Computed values

Bi₃Ba (space group #221) was studied in PBEsol + spin-orbit coupling, where its high-energy cut-off of the phonon spectrum equals 14 meV.

CuPdYSi₂ (space group #119) was studied in DFT-r2SCAN, where its high-energy cut-off of the phonon spectrum equals 55 meV.